First-principles data

Compound & Space group & Case & Theory & Remark & Result & measured \\
\hline
In4Ag3Ni5 & P3m1 & - & PET-OMat-S (machine-learned potential) & - & formation energy 0.04 eV/atom & - \\
AlAgGeSe4 & I-4 & - & r²SCAN and r²SCAN+rVV10 & - & optical permittivity ε_opt 6.60; ε_ion 2.37; optical index n 2.57; double refraction 0.032; below-gap reflectance 0.193; αel 27.7 Å³ per formula unit & - \\
vertical Ca(OH)2/PdSe2 heterostructure of monolayers & - & - & HSE06 with r²SCAN's spin-orbit shift & - & calculated Eg(PdSe2) 2.25 eV; calculated Eg(Ca(OH)2) 5.13 eV & - \\
Pd8TeS & P-4 & +4.5% shear strain between [110] and [001] & r²SCAN+SOC & - & DOS within ~0.2 eV of EF 0.461 states/eV per atom & - \\
HfIrGe & Pnma & (100) surface & r2SCAN meta-GGA & - & workfunction 3.21 eV & - \\
IrRhNiV & Pmmm & - & r2SCAN meta-GGA & - & mean V Bader volume 8.8 Å³; mean Ni Bader volume 10.6 Å³; mean Rh Bader volume 14.8 Å³; mean Ir Bader volume 17.1 Å³ & - \\
C8H12CdN10O2 & Cc & - & r²SCAN+rVV10 & - & calculated bandgap 4.68 eV & - \\
RhTa8 & I4/mmm & - & r2SCAN meta-GGA & - & reflectance (λ = 450 nm) 53 %; reflectance (λ = 550 nm) 59 %; reflectance (λ = 633 nm) 64 %; reflectance (λ = 650 nm) 64 % & - \\
AgKO & I4/mmm & Ag-site Nd, in the growth that favours it most & r²SCAN with HSE06 band edges & further charges may be stable & defect formation energy ΔHD,q (q = +2, EF = EV) 1.86 eV; defect formation energy ΔHD,q (q = +1, EF = EV) 3.44 eV; defect formation energy ΔHD,q (q = 0, EF = EV) 5.79 eV & - \\
TaMoS2Se2 & - & sheet & DFT (PBEsol) & doubtful & workfunction 5.83 eV & - \\
strontium hydroxide & Pnma & Sr-site vacancy & HSE06 hybrid DFT & - & charge-state transition level (3+/2+) referenced to the VBM 0.63 eV; charge-state transition level (3+/2+) under the CBM 5.29 eV; charge-state transition level (2+/+) referenced to the VBM 0.70 eV; charge-state transition level (2+/+) under the CBM 5.22 eV; charge-state transition level (+/0) referenced to the VBM 2.16 eV; charge-state transition level (+/0) under the CBM 3.76 eV & - \\
Fm-3m Ag(111) on R-3c Al2O3(01-12) & - & - & r²SCAN+rVV10 with HSE06 band edges & this method failed a lab check: a barrier's change between two metals on one substrate & Schottky barrier to the conduction band 3.91 eV; Schottky barrier to the valence band 4.28 eV & Ag on Al2O3: Schottky barrier for electrons 2.71 eV (film, 77 K, thermally grown AlOx, 2.5 nm, Fowler-Nordheim tunnelling onset) \\